DFT results

| crystal | symmetry | theory | result |
|---|---|---|---|
| Cs2MnI6 | Fm-3m | DFT-PBEsol | volume of the conventional unit cell 1402 Å³; number of atoms in the cell 36; volume per atom 38.95 Å³ |
| Ba2Sn4Te5S | P-3m1 | r²SCAN+rVV10 | unit cell volume 405.1 Å³; number of formula units Z 1 |
| AgIn | Pmmn | DFT (r2SCAN) | unit cell volume 82.32 Å³; number of atoms in the cell 4 |
| La5Zn14 | Cmmm | DFT-PBE | unit-cell volume 830.3 Å³; number of formula units Z 2; volume per atom 21.85 Å³ |